| formula | symmetry | functional | remark | result |
|---|---|---|---|---|
| orthorhombic EuEr2S4 | No. 62 | hybrid DFT (HSE06) | 4f levels left out | calculated minimum direct energy gap 1.65 eV |
| orthorhombic SrYMg6 | No. 38 | DFT (r2SCAN) | - | first-neighbor distance r(Mg–Mg) 3.12 angstrom; dNN(Y–Mg) 3.34 angstrom; dNN(Sr–Mg) 3.39 angstrom |